crystal; space group; method; O vacancy migration barrier along the lowest-energy path [eV]
Pb15TiO17; Pmm2; r²SCAN+rVV10 (on a learned potential's structures, which DFT didn't relax again where its forces were small, with any size correction from that potential's own relaxations); 0.36